DFT results

compound, symmetry, case, method, remark, result
ZrIrPdIn, "F-43m, No. 216", -, DFT-r2SCAN, -, plasma frequency ωp 4.63 eV; root-mean-square Fermi velocity 5.07 ×10⁵ m/s; ρ0λ product 12.5 ×10⁻¹⁶ Ω m²
Cu3VSe4 (100) covered by Ag2ZnSnS4 (001), -, -, r²SCAN+rVV10, -, minimum distance across the interface d_min 2.30 Å
Mo2RhPt6, C2/m, -, DFT-r2SCAN, -, bulk modulus 286 GPa
Ta2Pt3Se8, Pbam, "interstitial Se, in the growth that favours it most", r²SCAN with HSE06 band edges, further charges may be stable, formation energy with the Fermi level at midgap 1.61 eV